DFT results

[r2SCAN+rVV10] AuVO3 (C2/m): total magnetic moment per formula unit = 0.00 μB
[r2SCANh] orthorhombic Rb2NaOsO6 (rubidium sodium osmium oxide) (#42): net magnetic moment = 0.00 μB per formula unit
[PBE+U] olivine lithium manganese arsenate (remark: not the ground state): total spin moment = 5.00 μB per formula unit
[hybrid DFT (HSE06)] rhombohedral BiGa2FeO6 (bismuth gallium iron oxide) (#146) (remark: not the ground state): magnetic moment per formula unit = 5.0 μB
[DFT (PBEsol)] trigonal BaSr2Hf6N9 (barium strontium hafnium nitride) (#162): total spin moment per formula unit = 0.00 μB
[DFT (r2SCAN)] monoclinic neodymium iodate (#14) (remark: 4f moments left out): net magnetic moment = 0.00 μB per formula unit
[DFT (PBE)] trigonal LiLaAg2Sb2 (lithium lanthanum silver antimonide) (#164): net magnetic moment per f.u. = 0.00 Bohr magnetons
[DFT (r2SCAN)] orthorhombic Mn4PtB4 (manganese platinum boride) (#71): total spin moment = 0.00 μB per formula unit
[DFT (r2SCAN)] tetragonal MgScN (magnesium scandium nitride) (#129): M_tot = 0.00 μB per formula unit
[DFT (r2SCAN)] cubic ZrCu4Ag intermetallic (#216): magnetic moment = 0.00 μB per formula unit
[DFT-LDA] FeAl (Pm-3m) (remark: other calculations of this phase find no net moment): total magnetic moment = 0.64 μB per formula unit
[r2SCAN+rVV10] Th2N2S (P-3m1): net moment per formula unit = 0.00 μB
[DFT (r2SCAN)] tetragonal sodium tetrafluoroaluminate (#127): net moment = 0.00 μB/formula unit
[DFT (r2SCAN)] tetragonal Zr5Fe4Rh intermetallic (#123): total magnetic moment = 3.21 μB/formula unit
[HISS] orthorhombic Mn2Co3Ga intermetallic (#65) (remark: doubtful: it relaxed to a cell whose proportions differ from the given one's by over 8%; other calculations of this phase find no net moment): magnetic moment per formula unit = 13.73 μB
[PBEsol+SOC] MgMnP (P4/nmm) (remark: other calculations of this phase find no net moment): net magnetic moment = 2.13 μB/formula unit